Calculated properties

Nb2Ta2SiC2 [R3m] by r2SCAN → formation energy from the elements -0.49 eV atom⁻¹
ordered Hg0.5Cd0.5Te [P3_221] by HSE06+D3 → atomic volume 29.4 Å^3/atom
MgCN2 [R-3m], ε_[0001] = +3%, uniaxial by DD-r²SCANH → calculated electronic band gap 6.16 eV
SnPt6Ba2Ge [C2/m] by r2SCAN → interband contribution to ε_2 at 3 eV 11, interband contribution to ε_2 at 5 eV 5.4